Simulation summary

According to DFT-PBEsol, Si7GeSn6 in Imm2 has a unit cell volume of 726.7 Å³ and a number of formula units Z of 2.

At the DFT-r2SCAN level, Hf2Ag3F14 in No. 12 shows a unit cell volume (Z = 2) of 571.1 Å³.

According to DFT-PBEsol, TaRb2SBr5 in No. 107 has a unit cell volume of 564.8 Å³ and a number of atoms in the cell of 18.

According to DFT-PBEsol, CoSc5 in No. 2 has a unit cell volume (Z = 1) of 123.7 Å³.